Computed values

NiCu3 (Pm-3m), at 600 K
functional: r2SCAN
median free path of the heat carriers: 4.3 nm
median group velocity of heat-carrying phonons: 2.6 km/s
median relaxation time of heat-carrying phonons: 1.5 ps

rhombohedral potassium lutetium sulfide (KLuS2) (R-3m), at 600 kelvin
functional: r2SCAN
median free path of the heat carriers: 13 nm
median group velocity of heat-carrying phonons: 2.3 km/s
median relaxation time of heat-carrying phonons: 5.5 ps

SrSc2O4 (Cmcm), at 600 K
functional: r2SCAN
median free path of the heat carriers: 12 nm
median group velocity of heat-carrying phonons: 3.8 km/s
median relaxation time of heat-carrying phonons: 3.0 ps

orthorhombic nickel thioindate (NiIn2S4) (Imma), at 600 kelvin
functional: r2SCAN
median free path of the heat carriers: 70 nm
median group velocity of heat-carrying phonons: 2.8 km/s
median relaxation time of heat-carrying phonons: 21 ps